DFT results

* Zr2OsPtSb2 (I-42d): r²SCAN energy above the ground-state hull 0.0 meV per atom, cohesive energy (E_coh) 5.98 eV/atom, ρ 10.48 g/cm3, E_form (SOC) -0.921 eV/atom
* FeTaO4 (P2/c): r²SCAN+U root mean square displacement (RMSD) of Fe along the crystallographic a axis at 298 K 0.065 Å, rms displacement of Fe along the b axis at 298 K 0.067 Å, r.m.s. amplitude of thermal vibration of Fe along the c-axis at T = 298 K 0.062 Å, root mean square displacement (RMSD) of Ta along the crystallographic a axis at 298 K 0.058 Å, rms displacement of Ta along the b axis at 298 K 0.056 Å, r.m.s. amplitude of thermal vibration of Ta along the c-axis at T = 298 K 0.054 Å
* Ca6Bi3As (P21/c): r²SCAN+rVV10 energy above the ground-state hull 63 meV per atom, cohesive energy (E_coh) 3.48 eV/atom, ρ 4.54 g/cm3, E_form (SOC) -1.062 eV/atom
* SrMgPdAg (R3m): r²SCAN imaginary part of the dielectric constant due to interband transitions at 3 eV 4.9, imaginary part of the dielectric constant due to interband transitions at 5 eV 2.4
* Pd2InF8 (C2/m): r²SCAN+rVV10 maximum spin moment within an atomic sphere 0.30 μB
* Mo3VS6Se2 (P-6m2), neutral Se vacancy, 36-atom cell: r²SCAN+rVV10 calculated largest Eg near the Fermi energy 0.223 eV, calculated energy gap between occupied and unoccupied states 0.223 eV
* Dy2O2(CN2) (P-3m1), electrons: HSE06 peak τ-scaled power factor σS²/τ at 300 K 3.7 ×10¹⁰ W/(m K² s), peak τ-scaled power factor σS²/τ at 600 K 13 ×10¹⁰ W/(m K² s), peak τ-scaled power factor σS²/τ at 900 K 26 ×10¹⁰ W/(m K² s)
* CaMgRh2O5 (Cmcm): r²SCAN net spin moment 0.00 μB per atom
* IrB (P4/nmm): r²SCAN width of the photon-energy range with hyperbolic dispersion 0.00 eV, avg. Im ε_inter for λ from 800 to 2500 nm 27
* Pnma SrZrO3(010) on I4mm BaSrTi2O6(110) [perovskite (100)]: r²SCAN+rVV10 W_sep 3.08 J m-2, shortest interfacial contact distance 1.94 Å, dipole potential step across the interface -2.82 eV
* Na2CrIr2S6 (C2/m): r²SCAN ħω_p 1.34 eV, root mean square (RMS) electron velocity on the Fermi surface 1.72 ×10⁵ m/s, ρ·λ 49.1 ×10⁻¹⁶ Ω m², plasma frequency along the direction where it is lowest 0.98 eV, maximum plasma energy ħω_p 1.63 eV, electrical resistivity times electron mean free path (ρ·λ) for transport along the best axis 36.3 ×10⁻¹⁶ Ω m²
* Ti4PdAl (P4/mmm): r²SCAN average Bader volume of Pd 21.9 Å3, average Bader volume of Al 20.4 Å3
* MnRu2As (Fm-3m): r²SCAN N(EF) 0.44 per eV per atom
* Cs2LuInI6 (P4/mmm): MACE-MPA-0 (machine-learned potential) formation energy per atom -1.34 eV/atom
* Sc2AuSi2 (C2/m): r²SCAN N(EF) 0.52 per eV per atom
* K3Ag2AuF6 (C2/m): r²SCAN volume per atom 21.1 Å³ per atom